Calculated properties

| formula | symmetry | method | result |
|---|---|---|---|
| elpasolite Cs₂ScAgBr₆ | - | HSE06 hybrid DFT | unit-cell volume (Z = 4) 1365 Å³; volume per atom 34.12 Å³ |
| Bi2 Sn1 Zr3 | Cmcm, #63 | r2SCAN meta-GGA | unit-cell volume 600.3 Å³; number of formula units Z 4 |
| In4Se3 | Pnnm | optB86b-vdW | unit-cell volume 782.3 Å³; number of atoms in the cell 28 |
| B4 Mn1 Np1 | Cmmm, #65 | r2SCAN meta-GGA | unit-cell volume 235.7 Å³; number of atoms in the cell 24 |
| disodium dimolybdate | P-1, #2 | DFT (PBEsol) | unit-cell volume (Z = 2) 315.7 Å³ |
| Ga2 La1 Ni1 | Cmcm, #63 | r2SCAN meta-GGA | unit-cell volume 316.0 Å³; number of formula units Z 4; volume per atom 19.75 Å³ |
| germanium ditelluride | I-42d, #122 | optB88-vdW | unit-cell volume (Z = 4) 406.7 Å³ |
| Al1 Sc2 | P6₃/mmc, #194 | r2SCAN meta-GGA | unit-cell volume 127.7 Å³; number of atoms in the cell 6 |
| Ba2 C3 | Pnnm, #58 | HSE06 hybrid DFT | unit-cell volume (Z = 2) 232.1 Å³ |
| Co5 P3 Y1 | Pnma, #62 | r2SCAN meta-GGA | unit-cell volume (Z = 4) 433.8 Å³; volume per atom 12.05 Å³ |
| cubic sodium chlorate | - | r2SCAN meta-GGA | unit-cell volume 279.6 Å³; number of formula units Z 4; volume per atom 13.98 Å³ |
| Bi1 Ga1 Sn2 | R3m, #160 | r2SCAN meta-GGA | unit-cell volume (hexagonal axes, 12 atoms) 406.2 Å³; volume per atom 33.85 Å³ |
| Co1 Ge4 Mn4 Ni3 | Pm, #6 | r2SCAN meta-GGA | unit-cell volume (Z = 1) 159.5 Å³ |
| Ge2 Ni3 Pt3 Si1 | P-62m, #189 | SG4 | unit-cell volume 117.5 Å³; number of atoms in the cell 9 |
| C₄H₁₄Br₂CoN₂O₆ | P2₁/c, #14 | r2SCAN meta-GGA | unit-cell volume 629.5 Å³; number of atoms in the cell 58 |
| Bi2 Br1 S4 Tm1 | P4/mmm, #123 | r2SCAN meta-GGA | unit-cell volume 210.3 Å³; number of atoms in the cell 8 |